Formula  Symmetry  Method  Result
F$_{7}$KV$_{2}$  Imma  r²SCAN+U+rVV10  unit-cell volume (Z = 4) 582.4 Å³; volume per atom 14.56 Å³
BN$_{6}$O$_{10}$P$_{7}$  P1  DFT-r2SCAN  unit-cell volume 289.0 Å³; number of atoms in the cell 24
BiNbO$_{4}$  Cmc2$_{1}$  DFT-HSE06  unit-cell volume 335.3 Å³; number of formula units Z 4
monoclinic AlNbO$_{4}$  -  DFT-r2SCAN  volume of the unit cell (24 atoms) 281.8 Å³